* tetragonal CaCr2In4 (I4/mmm): GGA-PBEsol (remark: not the ground state) unit cell volume (Z = 2) 294.6 Å³
* rhombohedral Ni2CuIn4 (R-3m): HSE cell volume V (hexagonal axes) 398.2 Å³, number of atoms in the cell 21
* monoclinic PdAuSn6Sb2 (C2): r²SCAN unit-cell volume 504.1 Å³, number of formula units Z 2
* orthorhombic Cs2Li2TiSe4 (C222): MACE-MPA-0 (machine-learned potential) unit cell volume (Z = 2) 579.1 Å³, volume per atom 32.17 Å³